Computed values

formula	symmetry	functional	unit cell volume (12 atoms) [Å³]
CoScSe	Pnma	r2SCAN+rVV10	174.2